DFT results

| compound | space group | system | experimental value | functional | remark | result |
|---|---|---|---|---|---|---|
| Pb2ThO4 | R-3m | (0001)-oriented surface | - | r²SCAN | - | surface ionization potential (IP) 4.72 eV |
| cubic CdSe(110)/tetragonal AuBr(001) heterostructure | - | - | - | r2SCAN+rVV10 with HSE06 band edges | - | valence-band edge of the film above that of the substrate -0.0723 eV; conduction-band edge of the film above that of the substrate -1.19 eV |
| ordered AlAs0.5P0.5 | I-42d | - | - | r²SCAN | - | elastic modulus c11 127 GPa; elastic modulus c12 61.0 GPa; elastic modulus c13 61.2 GPa; elastic modulus c33 127 GPa; elastic modulus c44 62.4 GPa; elastic modulus c66 62.3 GPa |
| In2CrPuO8 | Cmmm | - | - | r2SCAN+U | - | average atomic basin volume of indium from Bader analysis 11.4 Å3; average atomic basin volume of chromium from Bader analysis 7.1 Å3; average atomic basin volume of plutonium from Bader analysis 14.2 Å3; average atomic basin volume of oxygen from Bader analysis 13.0 Å3 |
| FeRuTe4 | P2/m | n-type carriers | - | r2SCAN+SOC | The undoped crystal's own electrons and holes change the coefficient by 10 μV/K or more up to 10¹⁹ per cm³ at 600 K and up to 10²⁰ at 900 K, and the second set's often at heavier doping and lower temperature too. Those values, of which some even have their sign reversed, hang on the gap, and on giving electrons and holes the same relaxation time. r2SCAN usually makes a gap too narrow | thermopower S with 1e+18 carriers/cm³ at 900 K 34 μV/K; thermopower S with 1e+19 carriers/cm³ at 900 K -55 μV/K; thermopower S with 1e+20 carriers/cm³ at 900 K -343 μV/K; thermopower S with 1e+21 carriers/cm³ at 900 K -209 μV/K |
| La2Pd2Pt6Sb | Amm2 | - | - | r²SCAN | - | spectral extent of optical hyperbolicity 0.00 eV; average imaginary part of the interband relative permittivity (800–2500 nm) 41 |
| Ba3Ga3NbSi2O14 | P321 | - | - | r²SCAN | - | frequency of the strongest IR mode 419 cm^-1; intensity of the strongest IR band 2317 km/mol; IR intensity summed over all modes 18401 km/mol; highest polar LO phonon frequency 1028 cm^-1 |
| rhombohedral LaGaO3 | R-3c | - | LaGaO3 (orthorhombic perovskite, Pnma): band gap 4.4 eV | DD-RSH-CAM | - | theoretical min. direct gap 6.720 eV |
| Ba2VO4 | I4/mmm | +3% biaxial strain in the (100) plane, other dimensions held | - | GGA-PBEsol | - | density of electronic states g(E) within roughly 0.2 eV on either side of the Fermi level 0.455 states/eV per atom; spin polarisation of the electronic states near the Fermi level 84.48 %; maximum spin magnetic moment on a single atom 0.628 Bohr magnetons; E(ε) − E(0) 18.49 meV per atom; average in-plane stress (σxx + σyy)/2 (tensile > 0) 5.916 GPa |
| In2O3 | Pnma | hole transport | - | HSE06+SOC | - | thermopower S with 1e+18 carriers/cm³ at 900 K 856 μV/K; thermopower S with 1e+19 carriers/cm³ at 900 K 659 μV/K; thermopower S with 1e+20 carriers/cm³ at 900 K 461 μV/K; thermopower S with 1e+21 carriers/cm³ at 900 K 268 μV/K |
| Cu2BeGeSe4 | I-42m | (001)-oriented surface, terminated by half a plane of Cu, with 2 Se beneath | - | r²SCAN | - | surface energy 0.48 J/m2 |
| Hf0.6Zr0.4O2/GaN | - | - | - | dielectric-dependent PBE0 | a learned potential made the glass | theoretical gate dielectric bandgap 5.797 eV |